Task: estimate the v2-sregTM result for Ir2MnHf(110) (space group No. 225) (8.9 Å film).
Answer: magnetic moment 1.08 μB per atom

Task: estimate the r2SCAN with HSE06 band edges result for the O_i defect in Bi2Sr2O7 (space group No. 74).
Answer: zero-phonon energy for hole capture at a centre of charge 0 1.03 eV, reorganization energy for hole capture by the q = 0 defect 0.55 eV, average phonon energy for hole capture in charge state 0 29 meV, lower limit of the Huang-Rhys parameter for hole capture at q = 0 19.2, crossing-point barrier for nonradiative multiphonon hole capture by the center in charge state 0 0.10 eV and Eem (radiative h⁺ capture, initial charge 0) 0.48 eV

Q: What does r2SCAN+rVV10 give for RaHfAs2 (space group R-3m)?
A: The interband contribution to ε2 at 0.5 eV is 4.1, the interband contribution to ε2 at 0.75 eV is 7.1, the interband contribution to ε2 at 1 eV is 11, the interband contribution to ε2 at 1.25 eV is 16, the interband contribution to ε2 at 1.5 eV is 16 and the interband contribution to ε2 at 2 eV is 12.

Q: What does r2SCAN give for InCuY (space group No. 194)?
A: The E_form is -0.44 eV/atom.

Task: estimate the r2SCAN+U+rVV10 shifted to the HSE06 gap result for InMnCl6 (space group No. 5).
Answer: long-wavelength index of refraction 1.99, ε∞ 3.96, index of refraction n for 589 nm light 2.07, optical anisotropy Δn in the long-wavelength limit 0.153, optical anisotropy Δn (589 nm) 0.315 and lowest photon energy with direct absorption coefficient α_dir ≥ 1 μm⁻¹ 1.63 eV

Q: What does r2SCAN give for Ga2FeLa (space group No. 63)?
A: The ρλ along the worst axis is 104 ×10⁻¹⁶ Ω m².

Task: estimate the r2SCAN+U result for NbU3K4O12 (space group No. 229).
Answer: atomic volume 15.2 A^3/atom

Task: estimate the r2SCAN result for Al12Mg16Sc (space group No. 217).
Answer: ħω_p (intraband, unscreened) 3.98 eV, energy of the lowest plasmon mode 13.14 eV, LSPR quality factor −ε′/ε″ (λ = 633 nm) 1.2, solar-weighted absorptance of an optically thick sample 20 %, light transmittance τv of a 10 nm layer 12 % and average imaginary part of the interband relative permittivity (800–2500 nm) 78

Task: estimate the r2SCAN with spin–orbit coupling result for ThCa6Te8 (space group No. 225).
Answer: valence-band spin splitting 0.00 meV, linear spin-splitting coefficient for holes 0.00 eV Å, conduction-band split-off energy 0.081 eV, SOC-induced conduction-band spin splitting 0.00 meV and conduction-band spin-splitting constant α 0.00 eV Å

Q: What does r2SCAN give for Sn2Ru2Mg (space group No. 127)?
A: The atomic volume is 17.8 A^3/atom.

Q: What does HSE06 with spin–orbit coupling give for CB electrons in HfMgN2 (space group No. 166)?
A: The peak thermoelectric power factor per relaxation time at 300 K is 11 ×10¹⁰ W/(m K² s), the peak thermoelectric power factor per relaxation time at 600 K is 30 ×10¹⁰ W/(m K² s) and the peak thermoelectric power factor per relaxation time at 900 K is 53 ×10¹⁰ W/(m K² s).

Task: estimate the HSE06 result for TaTlRb2O4 (space group No. 82).
Answer: calculated minimum direct band gap 3.97 eV, calculated band gap in the presence of spin-orbit coupling 3.61 eV and calculated smallest direct gap including spin–orbit coupling (SOC) 3.86 eV